Calculated properties

At the r²SCAN level, KTiPSe5 (C2/m) shows a volume of the conventional unit cell (Z = 4) of 924.6 Å³. According to WC, Cu3Ca2 (No. 164) has a volume of the conventional unit cell of 113.7 Å³ and a number of formula units Z of 1. According to r²SCAN+rVV10, InHgPSe (No. 160) has a volume of the conventional unit cell (hexagonal axes) of 323.8 Å³ and a number of formula units Z of 3. According to MEAM (force field), Ni2CoFe3 (No. 123) has a volume of the conventional unit cell of 68.82 Å³ and a number of atoms in the cell of 6. According to GGA-PBEsol, NiFeBaP2O8 (No. 146) has a volume of the conventional unit cell (hexagonal axes, Z = 3) of 469.3 Å³. At the PET-MAD-S 1.6 (machine-learned potential) level, K2TaNbO6 (Imm2) shows a volume of the conventional unit cell of 258.9 Å³ and a number of atoms in the cell of 20. At the PET-OMAD-S (machine-learned potential) level, CuH (P63mc) shows a volume of the conventional unit cell (4 atoms) of 30.78 Å³. According to r²SCAN+rVV10, ZrMnBa2Te5 (No. 36) has a volume of the conventional unit cell of 1232 Å³ and a number of atoms in the cell of 36. At the r²SCAN level, NiPtRh4 (No. 6) shows a volume of the conventional unit cell (Z = 2) of 165.2 Å³ and a volume per atom of 13.77 Å³. According to SevenNet-0 (machine-learned potential), SnLu2O (No. 129) has a volume of the conventional unit cell (Z = 2) of 165.8 Å³ and a volume per atom of 20.73 Å³. At the PET-MAD-S 1.6 (machine-learned potential) level, SnZn2Ca (No. 225) shows a volume of the conventional unit cell (16 atoms) of 339.1 Å³. At the optPBE-vdW level, AuAgPb4 (P4/mmm) shows a volume of the conventional unit cell of 178.2 Å³, a number of formula units Z of 1 and a volume per atom of 29.69 Å³. At the r²SCAN level, FeGeAl (I4mm) shows a volume of the conventional unit cell of 77.73 Å³, a number of atoms in the cell of 6 and a volume per atom of 12.95 Å³. At the r²SCAN+rVV10 level, Tl2Rb2GeO4 (No. 14) shows a volume of the conventional unit cell (36 atoms) of 819.4 Å³. At the HSEsol level, Ga3NPSb (No. 156) shows a volume of the conventional unit cell (Z = 1) of 115.5 Å³ and a volume per atom of 19.24 Å³. At the PET-OMat-S (machine-learned potential) level, HfSi (Cmmm) (remark: doubtful: it relaxed to a cell whose proportions differ from the given one's by over 8%) shows a volume of the conventional unit cell of 71.13 Å³ and a number of formula units Z of 2. According to r²SCAN, Pt2IrCo2 (No. 139) has a volume of the conventional unit cell (10 atoms) of 134.3 Å³. At the PET-OMat-S (machine-learned potential) level, Hg3Mg6Se4S2Te3 (Cm) shows a volume of the conventional unit cell of 1054 Å³ and a number of atoms in the cell of 36. According to PET-OMAD-S (machine-learned potential), NiCoB2 (P21/m) has a volume of the conventional unit cell of 61.38 Å³ and a number of atoms in the cell of 8. According to r²SCAN, AlNaSeS (No. 15) has a volume of the conventional unit cell (64 atoms) of 1489 Å³ and a volume per atom of 23.27 Å³. According to GFN1-xTB (tight binding), Al7P6As (No. 160) has a volume of the conventional unit cell (hexagonal axes, 42 atoms) of 902.1 Å³ and a volume per atom of 21.48 Å³. At the GGA-PBE level, CuAu-ordered AlGaN2 shows a volume of the conventional unit cell (4 atoms) of 44.78 Å³. According to r²SCAN, KHf2TiN4 (Pm) has a volume of the conventional unit cell (16 atoms) of 202.2 Å³. At the r²SCAN+D4 level, N2S3Cl2 (No. 4) shows a volume of the conventional unit cell of 315.7 Å³ and a number of formula units Z of 2.